Simulation summary

| Crystal | Symmetry | Functional | Result |
|---|---|---|---|
| Ca2Co3Ge5 | C2/c | DFT-r2SCAN | Ca 3d PDOS at E_F (states/eV/Ca atom) 0.19; Co 3d PDOS at E_F (states/eV/Co atom) 0.56; Ge 4s PDOS at E_F (states/eV/Ge atom) 0.026; Ge 4p PDOS at E_F (states/eV/Ge atom) 0.20 |
| AuPPd5 | P4/mmm | DFT-r2SCAN | Pd 4d PDOS at E_F (states/eV/Pd atom) 0.32; Au 5d PDOS at E_F (states/eV/Au atom) 0.28; P 3p PDOS at E_F (states/eV/P atom) 0.42 |
| Nb3CrMn8 | Cm | DFT-r2SCAN | Nb 4d PDOS at E_F (states/eV/Nb atom) 0.71; Cr 3d PDOS at E_F (states/eV/Cr atom) 0.46; Mn 3d PDOS at E_F (states/eV/Mn atom) 0.47 |
| Cu4HfSn | F-43m | DFT-r2SCAN | Hf 5d PDOS at E_F (states/eV/Hf atom) 1.94; Cu 3d PDOS at E_F (states/eV/Cu atom) 0.18; Sn 5s PDOS at E_F (states/eV/Sn atom) 0.11; Sn 5p PDOS at E_F (states/eV/Sn atom) 0.30 |
| Au4Ba3Sb2 | C2/m | r²SCAN+rVV10 | Ba 5d PDOS at E_F (states/eV/Ba atom) 0.21; Au 5d PDOS at E_F (states/eV/Au atom) 0.071; Sb 5s PDOS at E_F (states/eV/Sb atom) 0.015; Sb 5p PDOS at E_F (states/eV/Sb atom) 0.39 |
| PdRhSn2Sr | P4/nmm | DFT-r2SCAN | Sr 4d PDOS at E_F (states/eV/Sr atom) 0.49; Rh 4d PDOS at E_F (states/eV/Rh atom) 0.54; Pd 4d PDOS at E_F (states/eV/Pd atom) 0.25; Sn 5s PDOS at E_F (states/eV/Sn atom) 0.056; Sn 5p PDOS at E_F (states/eV/Sn atom) 0.53 |
| B2Ni5 | C2/c | DFT-r2SCAN | Ni 3d PDOS at E_F (states/eV/Ni atom) 0.52; B 2p PDOS at E_F (states/eV/B atom) 0.18 |
| Nb6PtRh | Pm-3 | DFT-r2SCAN | Nb 4d PDOS at E_F (states/eV/Nb atom) 0.93; Rh 4d PDOS at E_F (states/eV/Rh atom) 0.51; Pt 5d PDOS at E_F (states/eV/Pt atom) 0.51 |
| InPtRh2 | I4/mmm | DFT-r2SCAN | Rh 4d PDOS at E_F (states/eV/Rh atom) 1.27; Pt 5d PDOS at E_F (states/eV/Pt atom) 0.94; In 5s PDOS at E_F (states/eV/In atom) 0.063; In 5p PDOS at E_F (states/eV/In atom) 0.15 |
| Ga3NiSr4 | Pmm2 | DFT-r2SCAN | Sr 4d PDOS at E_F (states/eV/Sr atom) 0.52; Ni 3d PDOS at E_F (states/eV/Ni atom) 0.64; Ga 4s PDOS at E_F (states/eV/Ga atom) 0.023; Ga 4p PDOS at E_F (states/eV/Ga atom) 0.90 |
| Zr2Ti3Ge4 | P21/c | DFT-r2SCAN | Zr 4d PDOS at E_F (states/eV/Zr atom) 0.71; Ti 3d PDOS at E_F (states/eV/Ti atom) 1.13; Ge 4s PDOS at E_F (states/eV/Ge atom) 0.007; Ge 4p PDOS at E_F (states/eV/Ge atom) 0.096 |
| Ir6MoTa | P-6m2 | DFT-r2SCAN | Ta 5d PDOS at E_F (states/eV/Ta atom) 0.15; Mo 4d PDOS at E_F (states/eV/Mo atom) 0.61; Ir 5d PDOS at E_F (states/eV/Ir atom) 0.41 |